crystal; symmetry; functional; result
orthorhombic GaZr2Ge3; Amm2; DFT (r2SCAN); "cell volume 217.4 Å³; number of atoms in the cell 12"
monoclinic AgPdV2; C2/m; MACE-MPA-0 (machine-learned potential); "cell volume 119.4 Å³; number of atoms in the cell 8; volume per atom 14.92 Å³"
trigonal SnTaZrSe6; P3m1; r²SCAN+D3(BJ); cell volume (Z = 1) 220.9 Å³
monoclinic Zn2STe; Cm; SevenNet-0 (machine-learned potential); "cell volume 791.2 Å³; number of formula units Z 8"
orthorhombic Zr2B3; Cmcm; PET-MAD-S 1.6 (machine-learned potential); "cell volume 231.1 Å³; number of formula units Z 4"
K2CO3; P63/mmc; DFT (r2SCAN); cell volume (Z = 2) 194.9 Å³
cubic RhVSb; F-43m; SCAN; "cell volume 217.0 Å³; number of atoms in the cell 12; volume per atom 18.09 Å³"
tetragonal U3Si; -; rVV10; "cell volume (Z = 4) 325.0 Å³; volume per atom 20.31 Å³"